Calculations on InAl2NP2 (P3m1) with MACE-MPA-0+D3(BJ) (machine-learned potential) yield a unit cell volume of 109.6 Å³, a number of formula units Z of 1 and a volume per atom of 18.26 Å³.